According to DFT (r2SCAN), Ca2Pd6As2P3 [I4/mmm] has a perceptual lightness L* of 72, an a* (CIELAB colour) of -3, a CIELAB b* (+ yellow, − blue) of 5 and a C* (CIELAB color) of 5.